We ran r²SCAN+U+rVV10 on Ca₂Ni₃O₈ (C2/m) and found that its volume of the unit cell (26 atoms) is 284.4 Å³.

We ran r²SCAN on LiCa₄B₃N₆ (Im3̄m) and found that its unit cell volume is 355.7 Å³ and its number of formula units Z is 2.

We ran MACE-MPA-0 (machine-learned potential) on LaPbO2Br (I4mm) and found that its conventional cell volume is 226.4 Å³ and its number of formula units Z is 2.

We ran r²SCAN+rVV10 on K3InBr4 (I4/mmm) and found that its volume of the unit cell (16 atoms) is 561.6 Å³.

When Ba₃Mg₂Cu₂As₄ (P3̄m1) is calculated with LDA+SOC, the unit cell volume is 266.9 Å³, the number of formula units Z is 1 and the volume per atom is 24.27 Å³.

When TiSn4C5 (P3m1) is calculated with PET-OMat-S (machine-learned potential), the unit-cell volume is 157.8 Å³, the number of formula units Z is 1 and the volume per atom is 15.78 Å³.

We ran PET-OMat-S (machine-learned potential) on PbSi7C8 (R3m) and found that its cell volume (hexagonal axes) is 545.5 Å³ and its number of formula units Z is 3.

We ran PBE on MnMg₂In (Fm3̄m) and found that its conventional cell volume is 321.6 Å³ and its number of atoms in the cell is 16.

We ran r²SCAN on Zr4FeZn3 (Im-3m) and found that its unit-cell volume is 288.2 Å³ and its number of formula units Z is 2.

We ran r²SCAN+U on CaBiFeO4 (Pna21) and found that its volume of the conventional unit cell is 429.8 Å³ and its number of atoms in the cell is 28.

We ran PET-MAD-S 1.6 (machine-learned potential) on vacancy-ordered double perovskite cesium hexabromostannate and found that its conventional cell volume (Z = 4) is 1312 Å³.

We ran LDA on TaMoS2Te2 (P3m1) and found that its volume of the unit cell (6 atoms) is 124.9 Å³.

We ran r²SCAN on Lu2ZnO4 (Fd-3m) and found that its unit cell volume (56 atoms) is 751.0 Å³.

We ran LDA on BSeCl (Amm2) and found that its unit-cell volume is 134.9 Å³ and its number of formula units Z is 2.

We ran r²SCAN+rVV10 on RbTe4 (P21/c) and found that its unit cell volume is 750.2 Å³ and its number of formula units Z is 4.

When PbMnZrO₅ (P3m1) is calculated with r²SCAN+U+rVV10, the unit-cell volume (64 atoms) is 761.0 Å³.